Q: What does r2SCAN+DMFT at 600 K give for nickel iridium oxide (NiIrO4) (Cmmm) (double counting: following, kelvin: 600)?
A: The relative DMFT spectral weight of the magnetic ions at the poorer gap edge (taken as 0 for no gap or a gap set by a wide band) is 0.00 %.

Task: estimate the PBEsol+DMFT at 600 K with a fixed double counting result for yttrium ruthenium rhodium hydride (Y5RuRh4H30) (C2/m) (double counting: fixed, bands: pbesol, kelvin: 600).
Answer: relative DMFT spectral weight of the magnetic ions at the poorer gap edge (taken as 0 for no gap or a gap set by a wide band) 0.00 %